Compound, Symmetry, Method, Result
Ni1 O10 P2 V2, #14, r2SCAN+U, cell volume V (30 atoms) 339.0 Å³; volume per atom 11.30 Å³
Nb3 Ni1, #65, r2SCAN meta-GGA, volume of the unit cell 128.5 Å³; number of formula units Z 2
Hf1 O3 Zn1, #148, SevenNet-l3i5 (machine-learned potential), "unit-cell volume (hexagonal axes, Z = 6) 357.6 Å³"
As1 C2 Se1 Zr4, #187, PET-MAD-S 1.6 (machine-learned potential), unit cell volume 131.6 Å³; number of formula units Z 1
Cd2 Ni5 Zn5, #164, r2SCAN meta-GGA, cell volume 168.7 Å³; number of atoms in the cell 12; volume per atom 14.06 Å³
B6 O1, #166, BEEF-vdW, "unit cell volume (hexagonal axes, 42 atoms) 310.8 Å³"
Hf4 W1, #87, r2SCAN+rVV10, volume of the conventional unit cell 206.6 Å³; number of atoms in the cell 10
Au3 Cu1 Sn4, #10, DFT (PBE), unit cell volume (Z = 1) 181.9 Å³; volume per atom 22.74 Å³
PtIn2, Fm-3m, r2SCAN meta-GGA, cell volume 262.9 Å³; number of formula units Z 4; volume per atom 21.91 Å³
C2 N1 P3 Zn2, #9, PET-OMAD-S (machine-learned potential), unit cell volume 639.4 Å³; number of atoms in the cell 32; volume per atom 19.98 Å³
Cd2 S3 Zn1, #186, Stillinger-Weber (force field), unit cell volume 275.9 Å³; number of atoms in the cell 12
FrInO2, I-42d, PET-MAD-S 1.6 (machine-learned potential), unit-cell volume (Z = 4) 349.9 Å³